{"formula": "Mo2AlC MAX phase", "sg": "P63/mmc", "xc": "r²SCAN+rVV10", "unit cell volume [Å³]": 105.0, "number of atoms in the cell": 8}
{"formula": "Ba3Ga2O6", "sg": "I4/mmm", "xc": "DFT-PBEsol", "unit cell volume (22 atoms) [Å³]": 333.9}
{"formula": "rhombohedral Sr3CaN2F2", "sg": "R-3m", "xc": "SevenNet-0 (machine-learned potential)", "unit cell volume (hexagonal axes) [Å³]": 894.2, "number of formula units Z": 6}
{"formula": "Si5CGe4", "sg": "I-4m2", "xc": "PET-OMAD-S (machine-learned potential)", "unit cell volume (Z = 2) [Å³]": 370.9}
{"formula": "rhombohedral SrNb2O6 (strontium metaniobate)", "sg": "R3", "xc": "DFT-r2SCAN", "unit cell volume (hexagonal axes) [Å³]": 373.4, "number of atoms in the cell": 27}
{"formula": "Sc2CrAsP", "sg": "Pnma", "xc": "DFT-PBE", "unit cell volume (Z = 4) [Å³]": 353.0}
{"formula": "Bi4Te5S", "sg": "C2/m", "xc": "r²SCAN+rVV10", "unit cell volume [Å³]": 671.0, "number of formula units Z": 2}
{"formula": "tetragonal CsSnBr3 (cesium tin bromide)", "sg": "I4/mcm", "xc": "SCAN+rVV10", "unit cell volume [Å³]": 763.0, "number of formula units Z": 4}
{"formula": "monoclinic AlBr3 (aluminum bromide)", "sg": "P21/c", "xc": "vdW-DF2", "unit cell volume [Å³]": 564.5, "number of atoms in the cell": 16}
{"formula": "rhombohedral HgPbO3", "sg": "R32", "xc": "SevenNet-l3i5 (machine-learned potential)", "unit cell volume (hexagonal axes, Z = 6) [Å³]": 458.5}
{"formula": "triclinic Sr3Al3N5", "sg": "P-1", "xc": "DFT-r2SCAN", "unit cell volume [Å³]": 321.9, "number of atoms in the cell": 22, "volume per atom [Å³]": 14.63}
{"formula": "BaLi2Si", "sg": "P63/mmc", "xc": "DFT-PBEsol", "unit cell volume [Å³]": 191.3, "number of formula units Z": 2, "volume per atom [Å³]": 23.92}
{"formula": "triclinic B2S3 (boron sulfide)", "sg": "P1", "xc": "DFT-r2SCAN", "unit cell volume (25 atoms) [Å³]": 1188}
{"formula": "CoPd3Ni2", "sg": "Amm2", "xc": "DFT-PBEsol", "unit cell volume [Å³]": 152.9, "number of atoms in the cell": 12}
{"formula": "rhombohedral Na4CdP2", "sg": "R-3m", "xc": "DFT-r2SCAN", "unit cell volume (hexagonal axes) [Å³]": 552.1, "number of atoms in the cell": 21, "volume per atom [Å³]": 26.29}
{"formula": "orthorhombic TiNbRu3Ga", "sg": "Amm2", "xc": "r²SCAN+D3(BJ)-ATM", "unit cell volume [Å³]": 173.6, "number of formula units Z": 2}